Computed values

According to r²SCAN, Ca4N2S (Cmcm) (at 300 K) has a phonon frequency below which 50% of the heat is carried of 84 cm^-1 and a phonon frequency below which 90% of the heat is carried of 218 cm^-1.